Calculated properties

[r2SCAN] Rh₄Hf₃Te₄ [P4̄3m]: volume of the conventional unit cell (11 atoms) = 245.4 Å³
[r2SCAN] NbTa₂C₃ [P3̄m1]: unit cell volume = 134.2 Å³, number of atoms in the cell = 12
[rVV10] BaZrO₃ [I4/mcm]: unit cell volume (20 atoms) = 304.9 Å³
[optB86b-vdW] Y₂SnTe₇ [I4/mmm]: volume of the unit cell (Z = 2) = 613.6 Å³